Simulation summary

* Ag₂In₂TeSe₃ (C2): MACE-MPA-0 (machine-learned potential) conventional cell volume 489.0 Å³, number of formula units Z 2